Calculated properties

r2SCAN run on InPt₆La₂B in R-3m finished: calculated fundamental gap including spin–orbit effects = 0.00 eV
HSE06 run on CdₓZn₁₋ₓTe (x = 0.371) in F-43m, chemically disordered alloy finished: calculated fundamental gap including spin–orbit effects = 1.70 eV, calculated bowing parameter b of the energy gap = 0.30 eV
HSE06 run on CuAl(Te₁₋ₓSeₓ)₂ (x = 0.75) in I-42d, chemically disordered alloy finished: calculated fundamental gap including spin–orbit effects = 2.07 eV, calculated bowing parameter b of the energy gap = 1.05 eV
r2SCAN run on Ga₂In₂IrCa in Pmma finished: calculated fundamental gap including spin–orbit effects = 0.00 eV